First-principles data

[r2SCAN] TiZn₃ (P6₃/mmc), using the ZrZn₃ cell parameters: calculated VBM–CBM gap = 0.00 eV
[GW (G₀W₀@r²SCAN)] AgRhPbS₄ (Imma): calculated VBM–CBM gap = 0.60 eV
[r2SCAN] YBO₂Te (Cmc2₁): calculated VBM–CBM gap = 1.66 eV
[GW (G₀W₀@r²SCAN)] Zn₂GaO₂N (Cmc2₁): calculated VBM–CBM gap = 2.99 eV
[HSE12] Ca2PdNiZn (Imm2), at 5 GPa: calculated VBM–CBM gap = 0.00 eV
[HSE06] Ga₂GeO₅ (P1̄): calculated VBM–CBM gap = 4.62 eV
[ωB97X] C2Br4S2 (P21/c), on the lattice of C2Cl4S2: calculated VBM–CBM gap = 8.50 eV
[HSE06] InCrMo₂O₈ (P3̄m1): calculated VBM–CBM gap = 3.47 eV